Computed values

Task: estimate the r2SCAN result for ZrAuTl (F-43m).
Answer: net magnetization 0.0 μB per atom

Task: estimate the HSE06 result for LaPt12B6 (R-3m, #166) (on the lattice of LaCo12B6).
Answer: theoretical bandgap energy 0.0 eV

Task: estimate the r2SCAN result for La4B3C4 (P2/m, #10).
Answer: average net Bader charge per La atom 1.68 e, average net Bader charge per B atom 0.82 e and average net Bader charge per C atom -2.30 e

Task: estimate the r2SCAN+U result for Fr3MoF7 (P4/mbm).
Answer: EFG Vzz (Mo) -16.7 ×10²¹ V/m², quadrupole asymmetry parameter for molybdenum 0.18, Mo NQCC (absolute value) 8.89 MHz and highest pure quadrupole resonance frequency of molybdenum 2.65 MHz

Task: estimate the r2SCAN+rVV10 with HSE06 band edges result for Fm-3m NaF(100) on P-3m1 SrMg2As2(0001).
Answer: hole barrier from NaF into SrMg2As2 -5.90 eV and electron barrier from SrMg2As2 into NaF 1.08 eV

Q: What does r2SCAN give for ZrSi2/GaAs(001)?
A: The specific interface energy γi is 0.26 J/m2.

Task: estimate the HSE06 result for Ra3Si6O9N4 (P3).
Answer: theoretical smallest valence-to-conduction band separation at the same k-point 5.91 eV, theoretical energy gap including spin-orbit interaction 5.65 eV and theoretical minimum direct band gap with spin-orbit coupling 5.85 eV

Task: estimate the HSE06 result for Pb at the Si position in amorphous SiO (atomic ratio Si:O = 33.3:66.7) (mean over sites) (remark: this method missed its lab check; a learned potential made the glass; HSE06 spreads holes too much in silica).
Answer: vertical trap level above the valence band edge for q = -1 → -2 6.47 eV, Ec − E_vert(-1→-2) 1.02 eV, vertical trap level above the valence band edge for q = -2 → -1 3.53 eV and Ec − E_vert(-2→-1) 3.97 eV

Q: What does r2SCAN+rVV10 give for Ac4ThP5 (I4/m)?
A: The resistivity × MFP, worst axis is 42.4 ×10⁻¹⁶ Ω m².

Task: estimate the vdW-DF3-opt1 result for Hf5Au (P4/mmm, #123) (remark: without LO-TO splitting).
Answer: ω_max(Γ) 144 cm⁻¹

Q: What does r2SCAN+rVV10 give for Sr2ZnInN (P21/m)?
A: The electron occupation of the 2p subshell per nitrogen atom is 4.8 and the nitrogen 2p band centre (filled states only, Fermi level at zero) is -2.19 eV.

Task: estimate the r2SCAN result for BiRe3O12 (R3c, #161).
Answer: volume per atom 23 Å³/atom